In3GaS2Te4 (space group P1); DFT-PBEsol; hole effective mass (harmonic mean over directions): 0.310 m0; arithmetic mean of the Voigt and Reuss shear moduli: 12.90 GPa; Young's modulus E in the Hill approximation: 32.18 GPa; highest phonon frequency at q = 0 for the cell used in the calculation: 354.4 cm⁻¹; energy of mixing ΔE_mix (reference states: Ga₂STe₂ and In₂STe₂, both in space group Cc): 2.354 meV/atom; Poisson's ratio from the Hill-averaged bulk and shear moduli: 0.247
SiGeSe₂S₂ (space group P2₁), 2 + 2 superlattice; GLLB-SC; hole effective mass (harmonic mean over directions): 0.678 m0